| Crystal | Symmetry | System | lab value | Method | Remark | Result |
|---|---|---|---|---|---|---|
| Sr5Ga2F16 | Ccce, #68 | - | - | r²SCAN | - | electric field gradient (EFG) Vzz at gallium nuclei -1.61 ×10²¹ V/m²; Ga-site field-gradient asymmetry parameter 0.98; unsigned quadrupole coupling constant (QCC) of Ga 6.65 MHz; highest zero-field quadrupole resonance frequency of the Ga nuclei 3.82 MHz |
| Ni2As | Immm, #71 | - | - | PBEsol | - | theoretical energy band gap 0.00 eV |
| Ag2HgGeS2Te2 | C2 | - | - | PBEsol | - | B0 46 GPa |
| ordered MgSn0.5Si0.5P2 | I-4, #82 | - | - | r²SCAN | - | electric field gradient (EFG) Vzz at tin nuclei -0.52 ×10²¹ V/m²; Sn-site field-gradient asymmetry parameter 0.00; electric field gradient (EFG) Vzz at silicon nuclei 0.31 ×10²¹ V/m²; Si-site field-gradient asymmetry parameter 0.00; electric field gradient (EFG) Vzz at phosphorus nuclei -7.64 ×10²¹ V/m²; P-site field-gradient asymmetry parameter 0.92 |
| Zr-W-Ir glass (28 at.% W and 5 at.% Ir, balance Zr) | - | - | - | r²SCAN | a learned potential made the glass; some cells are partly ordered; not converged | S(300 K) 2.7 μV K⁻¹ |
| InTa3O9 | P21/m, #11 | - | - | r²SCAN | - | average Bader charge of In 2.05 e; average Bader charge of Ta 3.05 e; average Bader charge of O -1.24 e |
| Au6Zn5Sn | P2/m, #10 | - | - | r²SCAN | - | E_f -0.13 eV per atom |
| ZrNiRhIr | Pmmm, #47 | - | - | r²SCAN | - | electric field gradient (EFG) Vzz at zirconium nuclei 2.25 ×10²¹ V/m²; Zr-site field-gradient asymmetry parameter 0.39; unsigned quadrupole coupling constant (QCC) of Zr 9.57 MHz; highest zero-field quadrupole resonance frequency of the Zr nuclei 2.79 MHz; electric field gradient (EFG) Vzz at nickel nuclei 0.80 ×10²¹ V/m² |
| KNa2P3O9 | P-1, #2 | N-for-O substitution (N_{O}), Wyckoff 2i, at 0.15 0.87 0.35 in direct coordinates | - | r²SCAN with HSE06 band edges | - | zero-phonon line energy E_ZPL for capture of an electron by the defect with charge 0 4.58 eV; Franck-Condon shift dFC for capture of an electron by a center of charge 0 1.45 eV; avg. phonon energy (e⁻ capture at q = 0) 80 meV; S (Huang–Rhys, lower bound) for e⁻ capture at q = 0 18.1; classical ΔEb for nonradiative electron capture at charge 0 1.68 eV; emission peak energy for radiative electron capture in charge state 0 3.13 eV |
| Cu5Si | Amm2 | - | - | r²SCAN | - | spectral width of the hyperbolic regime 0.00 eV; average interband contribution to Im(ε) in the 800–2500 nm range 44 |
| Ta4GeSi | I422 | - | - | r²SCAN | - | crystallographic density Dx 13.95 g/cm³; nearest-neighbor distance averaged over all atoms 2.620 Å; a-axis lattice constant 6.188 Å; c lattice constant 5.128 Å; mean Ta-site bond distance (CN = 15) 3.037 Å |
| NaSrZnBi | F-43m, #216 | keeping the NaSrHgBi lattice | - | r²SCAN | without LO-TO splitting | ω_max(Γ) 129 1/cm |
| B2 nickel monoaluminide | Pm-3m, #221 | - | - | rVV10+SOC | without LO-TO splitting | ω_max(Γ) 295 1/cm |
| Y2FeS4 | P-1, #2 | - | - | r²SCAN+rVV10 | - | crystallographic density Dx 4.22 g/cm³; energy above the lowest-energy combination of other phases 39 meV/atom; cohesion energy 5.55 eV per atom; N(EF) 0.13 per eV per atom |
| Pnna tin tungstate (010) covered by P-3m1 MgAl2C2(0001) | - | - | - | r²SCAN+rVV10 | - | ideal work of separation (W_sep) 0.329 J/m²; shortest interfacial contact distance 2.91 Å; potential step due to the interface dipole -0.307 eV |
| β-AlGaO3/β-Al0.5Ga1.5O3 on β-Ga2O3(010) | - | - | - | a dielectric-dependent hybrid+SOC | this method failed a lab check: barrier for holes | VBO (β-AlGaO3 − β-Al0.5Ga1.5O3) -0.078 eV |
| Hf6AuAl2 | P-62m, #189 | - | - | r²SCAN | - | dNN(Hf–Au) 2.75 Å; dNN(Hf–Al) 2.91 Å |
| diboron trisulfide (B2S3) | R-3c, #167 | - | B2S3 (phase not stated): band gap 3.7 eV | HSE06 | - | theoretical direct band gap 2.15 eV; bandgap calculated with spin–orbit coupling (SOC) 2.11 eV |
| ordered Zr0.5Ti0.5F3 | Fm-3m, #225 | - | - | r²SCAN+U | - | crystallographic density Dx 2.98 g/cm³; energy above the lowest-energy combination of other phases 34 meV/atom |
| Nb2MoSi2 | P4/mbm, #127 | - | - | HISS | - | theoretical energy band gap 0.00 eV |
| TiSi3VC5 | P3m1 | - | - | PBEsol | - | cell volume per atom 11.1 Å^3/atom |
| SrFeOS | P21/m, #11 | - | - | r²SCAN | - | effective mass of electrons 1.50 m_0 |
| LaCrReO6 | P-31c, #163 | - | - | HSE06 | - | theoretical energy band gap 1.48 eV |
| Sc2Pd4InSn | R-3m, #166 | - | - | r²SCAN | - | L* 68; CIE 1976 a* coordinate 15; color parameter b* 6; C* value in CIELAB color space 16 |
| C10H6Te2 | P-1, #2 | - | - | r²SCAN+rVV10 | - | 5p orbital population per Te atom (occupied states) 3.7; DOS-weighted average of E − E_VBM over occupied Te 5p states -2.72 eV |
| MgGa2Al6 | C2/m, #12 | - | - | r²SCAN | - | elastic constant C44 33.0 GPa; elastic constant C55 33.6 GPa; elastic constant C66 31.1 GPa; elastic constant C15 1.0 GPa; elastic constant C25 2.7 GPa; elastic constant C35 -0.9 GPa |
| manganochromite (manganese chromite) | - | temp. 300 K | - | r²SCAN+U | - | median free path of the heat carriers 160 nm; v_median of heat-carrying phonons 3.8 km/s; median lifetime of heat-carrying phonons 29 ps |
| CsVMo2O8 | P-3m1, #164 | - | - | r²SCAN+U shifted to the HSE06 gap | - | theoretical onset energy in excess of the band gap Eg 0.19 eV; photon energy at which the direct absorption coefficient reaches 10 μm⁻¹ 3.90 eV; α_direct at λ = 589 nm 0.00 per μm; ideal solar cell efficiency η (thickness L = 0.5 μm, direct absorption) 3.1 % |
| In5S5Cl | P21/m, #11 | - | - | r²SCAN | - | average Bader charge of In 1.13 e; average Bader charge of S -0.99 e; average Bader charge of Cl -0.71 e |
| Ga2V2O7(110) slab | C2/m, #12 | t_film = 9.7 Å | - | r²SCAN+rVV10 | - | γ_surf 0.90 J/m² |
| R-3m RbLuS2(0001) covered by Fm-3m zirconia(111) | - | - | - | r²SCAN+rVV10 with HSE06 band edges | - | VBO (ZrO2 − RbLuS2) -4.43 eV; CBO (ZrO2 − RbLuS2) -2.67 eV |
| zinc indium aluminum oxide glass (Zn0.75In0.16Al0.09O1.125) | - | - | - | r²SCAN+rVV10 | a learned potential made the glass | dens. 5.582 g/cm³; Young's modulus (Y) 94.736 GPa; mean cation coordination number 4.359; bond length (mean) 2.000 Å; formation energy -1.755 eV per atom |